Computed values

When a bilayer with WSTe on top of phosphorene is calculated with r2SCAN+rVV10, the interlayer binding energy is 18.79 meV Å⁻², the d_interlayer is 3.725 Å and the dipole-induced potential step at the interface is -0.155 eV. When PtSTe on SnS is calculated with r2SCAN+rVV10, the interlayer binding energy is 18.42 meV Å⁻², the d_interlayer is 3.528 Å and the dipole-induced potential step at the interface is 0.016 eV. We ran r2SCAN+rVV10 on Sb2Te3 on phosphorene and found that its interlayer binding energy is 17.4 meV Å⁻², its d_interlayer is 3.44 Å and its dipole-induced potential step at the interface is -0.0956 eV. When a bilayer with W0.25Mo0.75Te2 on top of MoSeTe is calculated with r2SCAN+rVV10, the interlayer binding energy is 17.17 meV Å⁻², the d_interlayer is 3.915 Å and the dipole-induced potential step at the interface is 0.037 eV. When WSe2 on GaSe is calculated with r2SCAN+rVV10, the interlayer binding energy is 14.56 meV Å⁻², the d_interlayer is 3.541 Å and the dipole-induced potential step at the interface is 0.009 eV. We ran r2SCAN+rVV10 on antimonene on BiTeI (remark: unreliable, as it has next to no gap) and found that its interlayer binding energy is 11.00 meV Å⁻² and its d_interlayer is 3.727 Å. When a bilayer with Mg(OH)2 on top of arsenene is calculated with r2SCAN+rVV10, the interlayer binding energy is 12.2 meV Å⁻², the d_interlayer is 2.64 Å and the dipole-induced potential step at the interface is -0.185 eV. We ran r2SCAN+rVV10 on a bilayer with BiOBr on top of MoSi2N4 and found that its interlayer binding energy is 15.58 meV Å⁻², its d_interlayer is 3.378 Å and its dipole-induced potential step at the interface is 0.014 eV.